Simulation summary

PBE+D3(BJ) predicts that SnPtSe₄ [P3̄m1] has a unit cell volume of 135.2 Å³ and a number of atoms in the cell of 6. r²SCAN predicts that LaBiO₃ [P3̄m1] has a unit cell volume of 158.7 Å³ and a number of formula units Z of 2. PET-OMAD-S (machine-learned potential) gives ordered AlP₀.₂Sb₀.₈ [I4̄] a unit cell volume of 541.2 Å³ and a number of atoms in the cell of 20. r²SCAN gives Sc₂ZnAg [Fm3̄m] a unit cell volume of 308.5 Å³ and a number of atoms in the cell of 16. LDA gives LiGaS2 [I-42d] a unit cell volume (Z = 4) of 308.5 Å³. LDA predicts that ScInN2 [Pmmm] has a unit cell volume of 138.5 Å³ and a number of atoms in the cell of 12. PBEsol predicts that TlLaO(CO₃) [P6̄m2] has a unit cell volume of 111.0 Å³, a number of atoms in the cell of 7 and a volume per atom of 15.85 Å³. r2SCAN+U gives rutile CrO2 [P42/mnm] a unit cell volume (6 atoms) of 56.88 Å³. PET-OMat-S (machine-learned potential) gives B3Al5As3Sb5 [R3m] a unit cell volume (hexagonal axes) of 1123 Å³, a number of atoms in the cell of 48 and a volume per atom of 23.40 Å³. optB86b-vdW gives Ca2ScO3 [Immm] a unit cell volume (Z = 2) of 151.7 Å³. r2SCAN+D3(BJ) gives CuO [P3m1] (remark: doubtful: a missing or small moment may come from starting with too little spin, or none) a unit cell volume (Z = 6) of 131.6 Å³. r2SCAN+rVV10 gives NpIBr₃ [Pmma] a unit cell volume (10 atoms) of 368.4 Å³. PBEsol predicts that RuZr₂NbN₄ [Cmmm] has a unit cell volume (16 atoms) of 175.7 Å³. PBEsol predicts that Ti₂Al₃ [C2/m] has a unit cell volume (Z = 16) of 1256 Å³. r2SCAN+D3(BJ)-ATM+SOC predicts that Be3Zn3Te4Se2 [P1] has a unit cell volume of 279.5 Å³ and a number of atoms in the cell of 12. r2SCAN+D3(BJ) gives CdPbSeTe [P3m1] a unit cell volume (Z = 2) of 270.6 Å³. r²SCAN predicts that La₄PaRu₂ [C2/c] has a unit cell volume of 812.6 Å³ and a number of atoms in the cell of 28. PBEsol predicts that Mo₅W₄Al [P4/mmm] has a unit cell volume (10 atoms) of 154.0 Å³. PBEsol predicts that Na3SbSe4 [I-42m] has a unit cell volume (Z = 2) of 521.2 Å³. PET-OMat-S (machine-learned potential) predicts that Hf₃ScTi₄Si₈ [Pm] has a unit cell volume (16 atoms) of 258.8 Å³. r²SCAN gives Cr(SO₄)(OH) [C2/c] a unit cell volume of 329.0 Å³ and a number of formula units Z of 4. r2SCAN+rVV10 gives C₁₄H₃₄N₄O₄ [P1̄] a unit cell volume (Z = 1) of 421.7 Å³ and a volume per atom of 7.530 Å³. vdW-DF2 predicts that FeSi₂ [Cmce] has a unit cell volume (Z = 16) of 637.0 Å³ and a volume per atom of 13.27 Å³. PBEsol predicts that CdGa₄P₄S [R3m] has a unit cell volume (hexagonal axes) of 626.3 Å³ and a number of formula units Z of 3.